DFT results

Within MACE-MPA-0 (machine-learned potential), Fe5CoSe6 (P-3m1) is found to have a unit cell volume of 190.0 Å³ and a number of atoms in the cell of 12. Within DFT (r2SCAN), Co6WNb (P-6m2, hexagonal) is found to have a volume of the unit cell (8 atoms) of 91.37 Å³ and a volume per atom of 11.42 Å³. ZnMg3CsPAs2 (Pmm2, orthorhombic) was studied in DFT (LDA), where its cell volume (8 atoms) equals 189.4 Å³ and its volume per atom equals 23.68 Å³. Within DFT-PBEsol, NbLaO4 (I41/a, tetragonal) is found to have a conventional cell volume (Z = 4) of 331.7 Å³ and a volume per atom of 13.82 Å³.